C16H11N5S2 (space group P-1)
functional: r2SCAN+rVV10
mean Bader basin volume (C): 10.3 Å³
mean Bader basin volume (H): 6.0 Å³
mean Bader basin volume (N): 14.5 Å³
mean Bader basin volume (S): 25.3 Å³